First-principles data

crystal; space group; method; result
SrRh4P3; P4/mmm; DFT-r2SCAN; volume 17 Å³/atom
LiUOsO6; P-31c; r2SCAN+U; formation energy -2.3 eV/atom